Calculated properties

formula & space group & method & proportion of κ$_{lat}$ due to intermode phonon tunnelling at 300 K (Boltzmann transport, r²SCAN+U) [%] & mean relative phonon linewidth at 300 K (BTE, r2SCAN+U) [%] \\
\hline
W$_{2}$BaO$_{6}$ & C2/m & Boltzmann equation in r2SCAN+U & 6.09 & 2.29 \\